Simulation summary

At the PBEsol level, Ni3Si8 (space group Pm-3m) shows a min ω_opt(Γ) of 49 cm-1, a maximum phonon frequency ω_max at the Gamma point (no NAC) of 408 cm-1 and a root-mean-square vibrational frequency of 268 cm-1.
According to r²SCAN, SrPd2Ga (space group P63/mmc) has a min ω_opt(Γ) of 38 cm-1 and a maximum phonon frequency ω_max at the Gamma point (no NAC) of 201 cm-1.